First-principles data

When V3CuN2 in No. 187 is calculated with r2SCAN, the crystal density is 6.57 g cm⁻³, the energy relative to competing phases is 245 meV per atom, the cohesion energy is 5.33 eV/atom and the total DOS at the Fermi energy is 0.78 per eV per atom.
We ran vdW-DF2 on ZnNb2Hf2(110) in No. 139 (7.0 Å thick film) (remark: doubtful: it includes the strain energy of another functional's geometry) and found that its surface formation energy is 1.7 J/m2.
We ran HSE03 on Cu3W in No. 71 and found that its calculated band gap Eg is 0.0 eV.
When CaCu2GeTe4 in No. 121 (biaxial ε∥ = -1.6%, (100) plane) is calculated with PBEsol (remark: without LO-TO splitting), the highest phonon wavenumber at q = 0 (without LO–TO splitting) is 226 cm-1.
We ran GLLB-SC on Pb3Te2Br2 in No. 12 (biaxial ε∥ = -1.5%, (001) plane) and found that its calculated band gap Eg is 2.1 eV.
When C2HgN2S2 in No. 12 is calculated with HSE06+BSE, the Eb (lowest direct exciton) is 1.166 eV.
We ran r2SCAN on Ir5VTi6 in No. 65 and found that its bulk modulus B0 is 230 GPa.
We ran r²SCAN+rVV10 on Al2SbAs(110) in No. 122 (terminated by Al over SbAs) and found that its lowest empty surface level below the bottom of the conduction band is 0.46 eV and its isotropic part of the surface stress tensor (positive for tension) is 0.6 N/m.
We ran r2SCAN on Rh5Sb in No. 65 and found that its free-carrier plasma frequency is 4.21 eV, its square root of the mean-square Fermi velocity is 3.02 ×10⁵ m/s, its resistivity–mean free path product (ρλ) is 9.11 ×10⁻¹⁶ Ω m², its lowest Drude plasma frequency is 3.12 eV, its ωp,max is 4.87 eV and its ρλ product along the best axis is 7.01 ×10⁻¹⁶ Ω m².
When Zn2Na2O3 in No. 96 is calculated with HSE06, the calculated band gap Eg is 2.9 eV.
We ran r2SCAN on Ag2POF5 in No. 44 and found that its softest optical mode frequency at q = 0 (negative if unstable) is -53.18 cm-1, its relative permittivity εr (electronic contribution, averaged over directions) is 2.281 and its long-wavelength refractive index n∞ averaged over polarisation directions is 1.510.
When Pd15Se2 in No. 47 is calculated with r2SCAN, the V/N is 16 Å3/atom.
When AgYOTe in No. 129 is calculated with HSE06 + spin-orbit coupling, the undoped a-axis Seebeck coefficient at 900 K is 630 μV/K and the Seebeck coefficient Sc of the undoped material at 900 K is -1039 μV/K.
We ran r2SCAN on AgYbCaSi3 in No. 69 and found that its calculated energy gap including spin-orbit interaction is 0.00 eV.
We ran r²SCAN+U on PtNi2Li3O6 in No. 12 and found that its Ni atomic magnetic moment μ(Ni) is 1.57 μB and its Pt atomic magnetic moment μ(Pt) is -0.18 μB.
When Zn6LaSr5 in No. 65 is calculated with r2SCAN, the second-order elastic constant C44 is 22.9 GPa, the second-order elastic constant C55 is 23.4 GPa and the second-order elastic constant C66 is 16.2 GPa.
We ran r2SCAN on Cu2Y5Sb in No. 140 and found that its number of electrons in occupied 5p states per Sb atom is 3.9 and its antimony 5p band centre (filled states only, Fermi level at zero) is -3.13 eV.
When B15.8Si15Al4.1Zn2.6O62.5 glass is calculated with r²SCAN+rVV10 (remark: a learned potential made the glass), the harmonic heat capacity at 500 K is 1.01 J/(g K) and the harmonic heat capacity at 600 K is 1.08 J/(g K).
When I4/mmm WSi2(101) on P63/mmc MoTe2(0001) is calculated with r²SCAN+rVV10 (remark: this method failed a lab check: work of separation), the ideal work of separation (W_sep) is 0.304 J/m2.
When TaY3O7 in No. 20 is calculated with r2SCAN, the E_f is -3.7 eV/atom.
When Pd3InSnBi in R3 is calculated with OFR2 (remark: doubtful), the density of states N(E) averaged over approximately EF ± 0.2 eV is 0.386 states/eV per atom.
We ran HSE06 on the (0001) surface of KScMo2O8 in P-3m1 (ending in half a plane of KO2 over Mo, from the bulk band edges) and found that its surface ionisation energy is 7.8 eV.
When amorphous Sb32Te68 is calculated with r²SCAN with HSE06's shift (remark: a learned potential made the glass; this method failed a lab check: Tauc gap, between like materials), the calculated optical band gap (Tauc) is 0.608 eV.
We ran PBEsol, with the gap widened to HSE06's on wurtzite GaN in P63mc (carriers: electrons) and found that its ion-clamped dielectric constant (Eg increased to the HSE06 value) is 5.2 and its total (electronic + ionic) dielectric constant with the gap shifted to that of HSE06 is 9.8.
We ran r²SCAN+rVV10 on Cu5Ge3 in No. 193 and found that its calculated band gap Eg is 0.0 eV.
We ran r2SCAN on CaSn7 in Fm-3m and found that its unscreened free-carrier plasma energy ħω_p is 5.48 eV, its lowest-energy plasmon is 13.18 eV, its LSPR quality factor −ε′/ε″ (λ = 633 nm) is 1.6, its αs (opaque sample) is 13 %, its visible transmittance T_vis at a film thickness of 10 nm is 13 % and its avg. Im ε_inter for λ from 800 to 2500 nm is 126.
When FeCr2SeS3 in Cm is calculated with r2SCAN, the volume magnetization μ0M is 0.19 T.
We ran r²SCAN+rVV10 on I41/amd YSi2(001) on Pm-3m TaIr3(100) and found that its ideal work of separation (W_sep) is 6.55 J/m2, its minimum interfacial distance is 2.35 Å and its work function difference (YSi2 minus TaIr3) is -0.547 eV.
When CrZrN in No. 129 is calculated with PBEsol, the bulk modulus B0 is 258 GPa.
When SnMgPAs in No. 9 is calculated with SevenNet-0 (machine-learned potential), the Voigt–Reuss–Hill shear modulus is 17.37 GPa, the modulus of elasticity (Hill average) is 46.56 GPa, the Poisson's ratio (Voigt–Reuss–Hill average) is 0.340, the longitudinal wave velocity of the polycrystalline aggregate is 4.318 km s⁻¹, the transverse elastic wave velocity in the polycrystal is 2.126 km s⁻¹ and the ΘD (elastic) is 237.2 K.
When LaBiOSe2 in P4/nmm is calculated with r²SCAN+rVV10 shifted to the HSE06 gap, the long-wavelength index of refraction is 3.81, the optical dielectric constant is 14.5, the index of refraction at 589 nm is 3.24, the long-wavelength birefringence is 1.214, the birefringence at 589 nm is 0.152 and the energy at which direct absorption first reaches 1 per micrometre is 1.02 eV.
When Ta3ZrN4 in No. 221 is calculated with PBEsol, the crystal density is 13.32 g cm⁻³, the energy relative to competing phases is 231 meV per atom and the total DOS at the Fermi energy is 0.39 per eV per atom.